Simulation summary

## In$_3$BP$_3$As (Cm, monoclinic)
PBEsol results
cell volume (16 atoms): 350.5 Å³

## HfVN$_2$ (P4/mmm, tetragonal)
SevenNet-0 (machine-learned potential) results
cell volume V: 42.07 Å³
number of atoms in the cell: 4

## FeSb$_2$ (Pnnm, orthorhombic)
r2SCAN results
unit cell volume (Z = 2): 118.9 Å³

## LiMn(SO$_4$)(OH) (P2$_1$/c, monoclinic)
r2SCAN+U results
cell volume V: 381.6 Å³
number of formula units Z: 4

## CaCu$_2$Ge (P6$_3$/mmc, hexagonal)
r2SCAN results
unit cell volume: 147.1 Å³
number of formula units Z: 2

## ZrBe3 (Pmmn)
r2SCAN results
unit cell volume (Z = 2): 96.64 Å³
volume per atom: 12.08 Å³

## CaZn$_2$TcN$_4$ (Pmn2$_1$, orthorhombic)
r2SCAN results
volume of the conventional unit cell (16 atoms): 212.2 Å³

## K$_2$Mo$_2$O$_7$ (P$\bar{1}$, triclinic)
PBE0 results
unit cell volume (22 atoms): 363.0 Å³